Calculated properties

With r²SCAN+rVV10, we obtain for Ac2Cs3NpSe6 in C2/m, #12 a minimum Np–Se interatomic distance of 2.99 Å, a minimum Ac–Se interatomic distance of 3.12 Å and a minimum Cs–Se interatomic distance of 3.60 Å.